According to HSE06 hybrid DFT, tetragonal ZnCuLiTe2 in P-4m2, tetragonal has a formation energy of -0.62 eV/atom.
At the r2SCAN meta-GGA level, monoclinic NbTi in P2_1/m, monoclinic shows a formation energy of 0.05 eV/atom.